Computed values

Ca2Zn6Sn3 (P-62m) was studied in DFT (r2SCAN), where its interband ε2 (0.5 eV) equals 12, its interband ε2 (0.75 eV) equals 18, its interband ε2 (1 eV) equals 23, its interband ε2 (1.25 eV) equals 18, its interband ε2 (1.5 eV) equals 22 and its interband ε2 (2 eV) equals 24. V<sub>2</sub>WB<sub>6</sub> (No. 191) was studied in DFT (r2SCAN), where its interband ε2 (3 eV) equals 14 and its interband ε2 (5 eV) equals 8.2. Ba3Cu3Si2 (R-3m) was studied in DFT (r2SCAN), where its interband ε2 (0.5 eV) equals 16, its interband ε2 (0.75 eV) equals 12, its interband ε2 (1 eV) equals 14, its interband ε2 (1.25 eV) equals 16, its interband ε2 (1.5 eV) equals 14 and its interband ε2 (2 eV) equals 13. Zr<sub>4</sub>GeTe<sub>4</sub> (No. 12) was studied in r2SCAN+rVV10, where its interband ε2 (0.5 eV) equals 9.9, its interband ε2 (0.75 eV) equals 5.4, its interband ε2 (1 eV) equals 11, its interband ε2 (1.25 eV) equals 16, its interband ε2 (1.5 eV) equals 19 and its interband ε2 (2 eV) equals 16. Within DFT (r2SCAN), YCoB4 (I4/mmm) is found to have an interband ε2 (3 eV) of 9.9 and an interband ε2 (5 eV) of 7.6. Within DFT (r2SCAN), ScNi<sub>3</sub>Al<sub>9</sub> (No. 155) is found to have an interband ε2 (3 eV) of 24 and an interband ε2 (5 eV) of 8.9. Within r2SCAN+rVV10, Ba<sub>2</sub>PdAgSb<sub>2</sub> (No. 187) is found to have an interband ε2 (0.5 eV) of 8.8, an interband ε2 (0.75 eV) of 17, an interband ε2 (1 eV) of 10, an interband ε2 (1.25 eV) of 2.9, an interband ε2 (1.5 eV) of 5.1 and an interband ε2 (2 eV) of 9.4. NbNiPd<sub>2</sub> (No. 59) was studied in DFT (r2SCAN), where its interband ε2 (0.5 eV) equals 38, its interband ε2 (0.75 eV) equals 29, its interband ε2 (1 eV) equals 29, its interband ε2 (1.25 eV) equals 29, its interband ε2 (1.5 eV) equals 35 and its interband ε2 (2 eV) equals 36.